Calculated properties

rhombohedral Sb (R-3m) (+2% biaxial strain in the (0001) plane) was studied in DFT (PBEsol), where its lowest optical phonon frequency at Γ (imaginary shown as negative) equals 73.73 cm^-1.
MoO3·H2O (Cm) was studied in r2SCAN+rVV10, where its heat of formation equals -1.63 eV atom⁻¹. Experiment gives H2MoO4 (white, P-1) a formation enthalpy of -250 kcal/mol (298 K).
Cd2 S3 Zn1 (I-4m2) was studied in DFT (PBEsol) (remark: doubtful), where its average high-frequency dielectric constant equals 6.330 and its n∞ (orientational average) equals 2.516.
Within DFT (PBEsol), Cs2Te2Br (I4/mmm) is found to have a magnetic moment per atom of 0.00 μ_B/atom.